Simulation summary

r²SCAN predicts that Ga<sub>2</sub>AgY<sub>3</sub> in P-3m1, no. 164 has a volume-specific absorption cross-section σ<sub>abs</sub>/V of a small sphere in H₂O (400–700 nm) of 15 μm²/μm³ and a volume-specific absorption cross-section σ<sub>abs</sub>/V of a small sphere in H₂O (700–1350 nm) of 5.0 μm²/μm³.
r²SCAN+U gives PdCuO<sub>2</sub> in Pmmm, no. 47 a volume-specific absorption cross-section σ<sub>abs</sub>/V of a small sphere in H₂O (400–700 nm) of 17 μm²/μm³ and a volume-specific absorption cross-section σ<sub>abs</sub>/V of a small sphere in H₂O (700–1350 nm) of 2.7 μm²/μm³.
r²SCAN gives SmB2C2 in P4/mbm a volume-specific absorption cross-section σ<sub>abs</sub>/V of a small sphere in H₂O (400–700 nm) of 22 μm²/μm³ and a volume-specific absorption cross-section σ<sub>abs</sub>/V of a small sphere in H₂O (700–1350 nm) of 17 μm²/μm³.
r²SCAN predicts that Be<sub>2</sub>Co<sub>3</sub>Ge in P-3m1, no. 164 has a volume-specific absorption cross-section σ<sub>abs</sub>/V of a small sphere in H₂O (400–700 nm) of 17 μm²/μm³ and a volume-specific absorption cross-section σ<sub>abs</sub>/V of a small sphere in H₂O (700–1350 nm) of 6.2 μm²/μm³.
r²SCAN gives PtRhNiMo in I-4m2, no. 119 a volume-specific absorption cross-section σ<sub>abs</sub>/V of a small sphere in H₂O (400–700 nm) of 5.6 μm²/μm³ and a volume-specific absorption cross-section σ<sub>abs</sub>/V of a small sphere in H₂O (700–1350 nm) of 2.7 μm²/μm³.
r²SCAN gives Sn<sub>6</sub>Nb<sub>6</sub>Zr in P6/mmm, no. 191 a volume-specific absorption cross-section σ<sub>abs</sub>/V of a small sphere in H₂O (400–700 nm) of 13 μm²/μm³ and a volume-specific absorption cross-section σ<sub>abs</sub>/V of a small sphere in H₂O (700–1350 nm) of 4.5 μm²/μm³.
r²SCAN predicts that LaRhAs in P63/mmc has a volume-specific absorption cross-section σ<sub>abs</sub>/V of a small sphere in H₂O (400–700 nm) of 20 μm²/μm³ and a volume-specific absorption cross-section σ<sub>abs</sub>/V of a small sphere in H₂O (700–1350 nm) of 6.7 μm²/μm³.
r²SCAN+rVV10 predicts that AsP<sub>2</sub> in C2/m, no. 12 has a volume-specific absorption cross-section σ<sub>abs</sub>/V of a small sphere in H₂O (400–700 nm) of 9.0 μm²/μm³ and a volume-specific absorption cross-section σ<sub>abs</sub>/V of a small sphere in H₂O (700–1350 nm) of 6.2 μm²/μm³.